1. LiBe2As2 (P-3m1, no. 164): PBEsol, harmonic, at constant volume harmonic lattice specific heat at 298 K computed with the PBEsol functional 104.5 J/(mol K)